DFT results

GdPuBr6 (C2), 155Gd Mössbauer spectrum; r2SCAN+rVV10; δ(Gd) relative to the SmPd₃ source 0.53 mm/s; quadrupolar coupling constant at the Gd nucleus 1.08 mm/s; principal EFG component V_zz at the Gd site 2.46 ×10²¹ V/m²; η_Q(Gd) 0.13
TlCuOsCl6 (C2); HSE06; calculated energy gap 0.88 eV
AgInSiSe₄ (I-4); r2SCAN+rVV10; mean Bader basin volume V_Bader of Ag 23.1 Å³; mean Bader basin volume V_Bader of In 20.9 Å³; mean Bader basin volume V_Bader of Si 8.7 Å³; mean Bader basin volume V_Bader of Se 33.8 Å³
CsBa₂(N₃)₅ (Pnma); r²SCAN; ΔH_f -0.23 eV atom⁻¹
Ti₆InBi (Pm-3), (111)-oriented surface; r²SCAN; γ_surf 1.69 J/m²
IrHgTe₄ (P2/m); PBEsol; density ρ 9.450 g cm⁻³; nearest-neighbor distance averaged over all atoms 2.686 Å; length of lattice vector a 5.184 Å; lattice constant b 4.073 Å; c-axis lattice parameter 7.528 Å; cell angle beta (conventional cell) 92.96 degrees
Mg5Rh6Bi (C2/m); r²SCAN; density of states within about 0.4 eV of the Fermi energy 0.345 states/eV per atom
Mn2Co4Sn2C (I4/mmm); r²SCAN; net spin moment 0.00 μ_B/atom
Sr₂ScBiO₆ (I4/m); MACE-MPA-0 (machine-learned potential); ΔH_f -2.58 eV atom⁻¹
amorphous lanthanum-silicon-oxygen (18.2 at.% La, 18.2 at.% Si and 63.6 at.% O), Si-site Pt, mean value for the sites sampled; HSE06 (remark: this method failed its lab check; a learned potential made the glass); Hubbard correlation energy U_eff of the center with charge 0 0.72 eV; Hubbard correlation energy U_eff of the center with charge -1 0.52 eV; Hubbard correlation energy U_eff of the center with charge -2 1.70 eV; Hubbard correlation energy U_eff of the center with charge -3 -0.62 eV
Sc₃PdAg₂ (P4/mmm); r²SCAN; K_0 98 GPa
LiNbRhGa (F-43m); r²SCAN; hole effective mass (harmonic mean over directions) 0.279 m_0; Voigt–Reuss–Hill shear modulus 81.96 GPa; aggregate Young's modulus Y (VRH) 210.9 GPa; C11 226.6 GPa; C12 133.7 GPa
rhombohedral CsGeI₃; r2SCAN and r2SCAN+rVV10 (remark: signs depend on the cell's orientation); Pockels tensor component r51 (electronic part) -8.28 pm/V; Pockels tensor component r22 (electronic part) 5.77 pm/V; Pockels tensor component r13 (electronic part) -8.14 pm/V; Pockels tensor component r33 (electronic part) -3.77 pm/V
SrAgO₂ (P4/mmm); MS-B86bl; density of states within about 0.4 eV of the Fermi energy 0.146 states/eV per atom
Rb₂NiTiS₄ (P-1); r2SCAN+rVV10; minimum Ni–S interatomic distance 2.24 Å; minimum Ti–S interatomic distance 2.25 Å; minimum Rb–S interatomic distance 3.43 Å
ordered Zr₀.₅Ti₀.₅Pt₃ (P6₃/mmc); r²SCAN; ΔH_f -1.00 eV atom⁻¹